{"formula": "lithium actinium plutonium oxide Li2AcPuO6", "sg": "R-3", "xc": "r2SCAN+U", "Pu spin moment magnitude (with SOC) [μ_B]": 1.14}
{"formula": "CsKPuF6", "sg": "P-31c", "xc": "r2SCAN+U", "Pu spin moment magnitude (with SOC) [μ_B]": 3.36, "total spin magnetic moment with spin-orbit coupling [μB per formula unit]": 3.86}